First-principles data

Cu3 La2 Ru1 (Cm, no. 8) | DFT (r2SCAN) | ΔE_hull: 63 meV/atom | cohesive energy Ec: 4.44 eV atom⁻¹ | D(EF): 0.42 per eV per atom | unrenormalized Sommerfeld coefficient γ0: 5.88 mJ/(mol K²) | theoretical density: 7.94 g/cm^3
ScPt2Zn2Ga2 (R-3m) | DFT (r2SCAN) | ΔE_hull: 58 meV/atom | cohesive energy Ec: 4.15 eV atom⁻¹ | D(EF): 0.47 per eV per atom | unrenormalized Sommerfeld coefficient γ0: 7.84 mJ/(mol K²) | theoretical density: 10.29 g/cm^3 | formation energy with SOC: -0.709 eV atom⁻¹
BaPt2SnSb (P21/m) | DFT (r2SCAN) | ΔE_hull: 18 meV/atom | cohesive energy Ec: 4.72 eV atom⁻¹ | D(EF): 0.42 per eV per atom | unrenormalized Sommerfeld coefficient γ0: 4.95 mJ/(mol K²) | theoretical density: 10.45 g/cm^3 | formation energy with SOC: -0.851 eV atom⁻¹
Ba3 F2 Mn2 O5 (I4/mmm, no. 139) | r2SCAN+U | ΔE_hull: 24 meV/atom | D(EF): 0.04 per eV per atom | unrenormalized Sommerfeld coefficient γ0: 1.2 mJ/(mol K²) | theoretical density: 5.97 g/cm^3
Ce2 Cs2 Pu1 Se6 (C2/m, no. 12) | r2SCAN+rVV10 | ΔE_hull: 19 meV/atom | cohesive energy Ec: 4.65 eV atom⁻¹ | D(EF): 1.23 per eV per atom | unrenormalized Sommerfeld coefficient γ0: 31.8 mJ/(mol K²) | theoretical density: 5.23 g/cm^3 | formation energy with SOC: -1.913 eV atom⁻¹
La2RhGe (P21/m) | DFT (r2SCAN) | ΔE_hull: 80 meV/atom | cohesive energy Ec: 5.14 eV atom⁻¹ | D(EF): 0.59 per eV per atom | unrenormalized Sommerfeld coefficient γ0: 5.56 mJ/(mol K²) | theoretical density: 7.12 g/cm^3
Ba2Pd6ZnB (R-3m) | DFT (r2SCAN) | ΔE_hull: 44 meV/atom | cohesive energy Ec: 4.18 eV atom⁻¹ | D(EF): 0.31 per eV per atom | unrenormalized Sommerfeld coefficient γ0: 7.4 mJ/(mol K²) | theoretical density: 8.44 g/cm^3
Rh2 Sn1 Y2 (Immm, no. 71) | DFT (r2SCAN) | ΔE_hull: 20 meV/atom | cohesive energy Ec: 5.38 eV atom⁻¹ | D(EF): 0.69 per eV per atom | unrenormalized Sommerfeld coefficient γ0: 8.10 mJ/(mol K²) | theoretical density: 7.85 g/cm^3 | formation energy with SOC: -0.898 eV atom⁻¹
Al4 Ga4 Mg1 (I4/mmm, no. 139) | DFT (r2SCAN) | ΔE_hull: 116 meV/atom | cohesive energy Ec: 2.99 eV atom⁻¹ | D(EF): 0.36 per eV per atom | unrenormalized Sommerfeld coefficient γ0: 7.65 mJ/(mol K²) | theoretical density: 4.45 g/cm^3
Pt4CuSn (C2/m) | DFT (r2SCAN) | ΔE_hull: 90 meV/atom | cohesive energy Ec: 5.21 eV atom⁻¹ | D(EF): 0.41 per eV per atom | unrenormalized Sommerfeld coefficient γ0: 5.88 mJ/(mol K²) | theoretical density: 17.1 g/cm^3 | formation energy with SOC: -0.201 eV atom⁻¹
Ga3 Ir4 Ta1 Y2 (P-4m2, no. 115) | DFT (r2SCAN) | ΔE_hull: 60 meV/atom | cohesive energy Ec: 6.11 eV atom⁻¹ | D(EF): 0.55 per eV per atom | unrenormalized Sommerfeld coefficient γ0: 12.9 mJ/(mol K²) | theoretical density: 12.04 g/cm^3 | formation energy with SOC: -0.780 eV atom⁻¹
Ag2AuIn (I-4m2) | DFT (r2SCAN) | ΔE_hull: 28 meV/atom | cohesive energy Ec: 3.01 eV atom⁻¹ | D(EF): 0.27 per eV per atom | unrenormalized Sommerfeld coefficient γ0: 2.56 mJ/(mol K²) | theoretical density: 11.94 g/cm^3 | formation energy with SOC: -0.121 eV atom⁻¹